Calculated properties

r2SCAN+rVV10 gives FrNaPo (P4/nmm) an electric field gradient V<sub>zz</sub> at Po of 3.71 ×10²¹ V/m² and an asymmetry parameter of the electric field gradient at Po of 0.00.
r2SCAN+rVV10 with HSE06 band edges gives ScAlN<sub>2</sub>(110) [wurtzite (10-10)] deposited on Zn<sub>3</sub>Mo<sub>2</sub>O<sub>9</sub>(001) a valence band offset ΔE<sub>v</sub> (positive if lower in Zn<sub>3</sub>Mo<sub>2</sub>O<sub>9</sub>) of 1.73 eV and a conduction band offset ΔE<sub>c</sub> (positive if lower in Zn<sub>3</sub>Mo<sub>2</sub>O<sub>9</sub>) of 1.53 eV.
DFT-HSE06 gives Cs<sub>2</sub>LaInBr<sub>6</sub> (P2<sub>1</sub>/c) a computed E<sub>gap</sub> of 3.70 eV.
DFT-r2SCAN predicts that Eu<sub>2</sub>Os<sub>3</sub>B<sub>5</sub> (C2) has a G-modulus of 73.1 GPa, an E of 191 GPa, a Poisson's ratio of 0.31, a D<sub>calc</sub> of 10.8 g cm⁻³, a bulk modulus (K) of 158 GPa and an elastic anisotropy (universal index) of 1.8.
r2SCAN+rVV10 with HSE06 band edges gives fluorine on the selenium site (F<sub>Se</sub>) in Zn<sub>2</sub>SnSe<sub>4</sub> (I-4) (Δμ at the growth limit of lowest defect ΔH<sub>f</sub>) a defect formation energy at mid-gap of 1.35 eV.
r2SCAN + SOC gives holes in Sn2B2O5 (P1) (remark: The holes are so heavy that they may hop rather than move in bands, which the calculation assumes) a Seebeck coefficient S at T = 300 K and doping concentration 1e+18 cm⁻³ of 723 μV/K, a Seebeck coefficient S at T = 300 K and doping concentration 1e+19 cm⁻³ of 525 μV/K, a Seebeck coefficient S at T = 300 K and doping concentration 1e+20 cm⁻³ of 326 μV/K and a Seebeck coefficient S at T = 300 K and doping concentration 1e+21 cm⁻³ of 124 μV/K.
r2SCAN+U gives Y<sub>2</sub>FePuO<sub>8</sub> (Cmmm) a ΔE<sub>f</sub> of -2.85 eV per atom.
SOGGA predicts that MgGaAlS<sub>3</sub>Se (Cc) has a direction-averaged hole mass m<sub>h</sub> (harmonic mean) of 0.883 m0 and an energy relative to the P1 ordering of 39.94 meV/atom.